Calculated properties

r²SCAN+U and HSE06 run on monoclinic Ba3Hf2MoO9 (space group No. 12) finished: static dielectric constant = 31.1
PBEsol run on LuSi2TaO8 (space group I-4) finished: static dielectric constant = 16.0